Computed values

Formula & Space group & System & Method & Result \\
\hline
CuHf4S8 & F-43m & - & r2SCAN & total DOS at the Fermi energy calculated with SOC 0.25 per eV per atom; E$_{coh}$ with spin-orbit coupling 5.60 eV/atom \\
Ag6CuF8 & C2/m & - & HSE06 & calculated energy gap 2.04 eV \\
InCo$_{2}$Ta & Fm$\bar{3}$m & - & HSE06 & min. optical phonon freq. at Γ (imag. as negative) 148.1 1/cm \\
TiY$_{5}$N$_{6}$ & C2/m & - & r2SCAN & width of the hyperbolic region 0.00 eV; absorptive part ε$_{2}$ of the interband dielectric function averaged from 800 to 2500 nm 2.2 \\
Ag$_{4}$PdSr & P$\bar{6}$m2 & - & r2SCAN & strontium 4d density of states at the Fermi energy per eV per strontium atom 0.31; palladium 4d density of states at the Fermi energy per eV per palladium atom 0.15; silver 4d density of states at the Fermi energy per eV per silver atom 0.039 \\
Ba$_{2}$Nb$_{5}$O$_{9}$(001) on beryllium telluride (110) & - & - & r²SCAN+rVV10 & closest atomic contact across the interface 3.56 angstrom; interface dipole potential -1.21 eV \\
Tl3AsS3 & R3m & - & r²SCAN+rVV10 & As–S nearest-neighbor distance 2.26 angstrom; Tl–S nearest-neighbor distance 3.04 angstrom \\
ordered GaP$_{0.4}$As$_{0.2}$Sb$_{0.4}$ & I$\bar{4}$m2 & in the In$_{5}$P$_{2}$AsSb$_{2}$ lattice & r2SCAN & min. optical phonon freq. at Γ (imag. as negative) 49.86 1/cm \\